{"formula": "zinc-blende SiGe", "sg": "F-43m", "xc": "DFT-PBE", "volume of the unit cell [Å³]": 176.8, "number of formula units Z": 4}
{"formula": "B27 iron monoboride", "xc": "CHGNet 0.3.0 (machine-learned potential)", "cell volume V [Å³]": 63.94, "number of atoms in the cell": 8}
{"formula": "orthorhombic CaHfO3", "sg": "Pnma", "xc": "r2SCAN+rVV10", "unit cell volume (Z = 4) [Å³]": 251.8}
{"formula": "cubic Y3ScGa4", "sg": "Im-3m", "xc": "DFT-PBEsol", "volume of the conventional unit cell (Z = 2) [Å³]": 336.0}
{"formula": "trigonal Ti3Mo2Ge3C8", "sg": "P3m1", "xc": "DFT-HSE06", "cell volume (Z = 1) [Å³]": 200.2}
{"formula": "rhombohedral In3VO6", "sg": "R-3", "xc": "r2SCAN+U", "cell volume (hexagonal axes) [Å³]": 744.0, "number of formula units Z": 6}
{"formula": "cubic tungsten trioxide (WO3)", "sg": "Pm-3m", "xc": "DFT-PBEsol", "cell volume [Å³]": 55.25, "number of atoms in the cell": 4}
{"formula": "tetragonal MgLa6Sn", "sg": "P4/mmm", "xc": "DFT-PBEsol", "unit cell volume (Z = 1) [Å³]": 247.3}
{"formula": "orthorhombic silicon carbide (SiC)", "sg": "Iba2", "xc": "DFT-PBEsol", "volume of the conventional unit cell (Z = 8) [Å³]": 159.0}
{"formula": "MgZn4S5", "sg": "Imm2", "xc": "DFT-PBEsol", "unit cell volume [Å³]": 396.9, "number of atoms in the cell": 20}
{"formula": "Zr2RuSi2", "sg": "Immm", "xc": "DFT-r2SCAN", "unit cell volume (Z = 2) [Å³]": 167.2, "volume per atom [Å³]": 16.72}
{"formula": "Rb4TlH5", "sg": "R-3m", "xc": "DFT-PBEsol", "unit cell volume (hexagonal axes, Z = 3) [Å³]": 722.3}
{"formula": "Ba2ZrPdO6", "sg": "Fm-3m", "xc": "DFT-HSE06", "cell volume V [Å³]": 541.6, "number of formula units Z": 4}
{"formula": "trigonal K2PtC2", "sg": "P-3m1", "xc": "optB88-vdW", "cell volume [Å³]": 118.9, "number of atoms in the cell": 5}
{"formula": "triclinic ScInGeAl", "sg": "P-1", "xc": "PET-OMat-S (machine-learned potential)", "unit cell volume [Å³]": 78.57, "number of atoms in the cell": 4}
{"formula": "trigonal magnesium metavanadate (MgV2O6)", "sg": "P-31m", "xc": "DFT-r2SCAN", "unit cell volume (Z = 1) [Å³]": 90.90}
{"formula": "Ga3BP4", "sg": "P-4m2", "xc": "GFN1-xTB (tight binding)", "unit cell volume [Å³]": 158.3, "number of formula units Z": 1}
{"formula": "orthorhombic Zn2CdS3", "sg": "Cmc21", "xc": "DFT-PBE", "unit cell volume [Å³]": 527.4, "number of formula units Z": 4, "volume per atom [Å³]": 21.98}
{"formula": "tetragonal K2NaTiOF5", "sg": "I4mm", "xc": "DFT-PBEsol", "conventional cell volume (Z = 2) [Å³]": 288.6, "volume per atom [Å³]": 14.43}
{"formula": "hexagonal LiScTl", "sg": "P63/mmc", "xc": "DFT-r2SCAN", "unit-cell volume (Z = 2) [Å³]": 123.5}
{"formula": "ScMnSnN", "sg": "P-6m2", "xc": "MACE-MPA-0 (machine-learned potential)", "unit cell volume (Z = 2) [Å³]": 129.6}
{"formula": "W2CrSe4Te2", "sg": "P3m1", "xc": "LDA+U", "remark": "not the ground state; doubtful", "unit cell volume [Å³]": 192.1, "number of atoms in the cell": 9}
{"formula": "orthorhombic AlB3As4", "sg": "Imm2", "xc": "PET-OMat-S+D3(BJ) (machine-learned potential)", "cell volume V [Å³]": 318.6, "number of formula units Z": 2}
{"formula": "hexagonal MoSSe", "sg": "P63mc", "xc": "PBE+D3(BJ)", "unit cell volume [Å³]": 110.6, "number of formula units Z": 2}
{"formula": "LaLuZrGa2", "sg": "I-4m2", "xc": "PET-OMat-S (machine-learned potential)", "unit cell volume (Z = 2) [Å³]": 250.4, "volume per atom [Å³]": 25.04}
{"formula": "orthorhombic RuPtCuAl3", "sg": "Cmmm", "xc": "PET-OMat-S (machine-learned potential)", "cell volume V (Z = 8) [Å³]": 665.9, "volume per atom [Å³]": 13.87}
{"formula": "Ge3Sn2SiN8", "sg": "Pm", "xc": "DFT-r2SCAN", "volume of the unit cell [Å³]": 186.6, "number of formula units Z": 1}
{"formula": "VAl4", "sg": "C2/m", "xc": "DFT-r2SCAN", "volume of the conventional unit cell [Å³]": 1183, "number of atoms in the cell": 80, "volume per atom [Å³]": 14.79}
{"formula": "triclinic C14H4S12", "sg": "P-1", "xc": "r2SCAN+D3(BJ)-ATM", "unit cell volume [Å³]": 460.6, "number of formula units Z": 1}
{"formula": "Y2LaGaN", "sg": "P4/mmm", "xc": "DFT-PBEsol", "unit cell volume (Z = 1) [Å³]": 111.2}
{"formula": "orthorhombic Sc2Te2Se", "sg": "Immm", "xc": "MS-PBEl", "volume of the unit cell (10 atoms) [Å³]": 289.9}
{"formula": "tetragonal Ba3Zr2S7", "sg": "I4/mmm", "xc": "DFT-r2SCAN", "unit cell volume (Z = 2) [Å³]": 646.8}